compound & space group & method & remark & result \\
\hline
CsAg3S2 & C2/m & r²SCAN + spin-orbit coupling & The undoped crystal's own electrons and holes change the coefficient by 10 μV/K or more up to 10¹⁸ per cm³ at 600 K and up to 10¹⁹ at 900 K, and the second set's often at heavier doping and lower temperature too. Those values, of which some even have their sign reversed, hang on the gap, and on giving electrons and holes the same relaxation time. r2SCAN usually makes a gap too narrow. HSE06 gives these bands a gap of 1.31 eV & Seebeck coefficient S of the undoped material in its most conductive direction at 600 K -3 μV/K; Seebeck coefficient S of the undoped material in its most conductive direction at 900 K 10 μV/K; thermoelectric power of the undoped crystal along its second-best conducting axis at 600 K -596 μV/K; thermoelectric power of the undoped crystal along its second-best conducting axis at 900 K -391 μV/K; undoped Seebeck coefficient along the third-best conducting direction at 600 K -610 μV/K; undoped Seebeck coefficient along the third-best conducting direction at 900 K -433 μV/K \\
CdS & R3m & r²SCAN + spin-orbit coupling & - & intrinsic S$_{aa}$(900 K) -666 μV/K; c-axis Seebeck coefficient α$_{c}$ (undoped, T = 900 K) -772 μV/K \\
SnHgAg₂Te₂S₂ & C2, #5 & r²SCAN + spin-orbit coupling & The undoped crystal's own electrons and holes change the coefficient by 10 μV/K or more up to 10¹⁸ per cm³ at 300 K, up to 10¹⁹ at 600 K and up to 10²⁰ at 900 K, and the second set's often at heavier doping and lower temperature too. Those values, of which some even have their sign reversed, hang on the gap, and on giving electrons and holes the same relaxation time. r2SCAN usually makes a gap too narrow. HSE06 gives these bands a gap of 0.58 eV & Seebeck coefficient S of the undoped material in its most conductive direction at 300 K -214 μV/K; Seebeck coefficient S of the undoped material in its most conductive direction at 600 K -126 μV/K; Seebeck coefficient S of the undoped material in its most conductive direction at 900 K -96 μV/K; thermoelectric power of the undoped crystal along its second-best conducting axis at 300 K -226 μV/K; thermoelectric power of the undoped crystal along its second-best conducting axis at 600 K -130 μV/K; thermoelectric power of the undoped crystal along its second-best conducting axis at 900 K -109 μV/K \\
NaMgAs & P4/nmm & r²SCAN + spin-orbit coupling & - & intrinsic Seebeck coefficient at 900 K -616 μV/K \\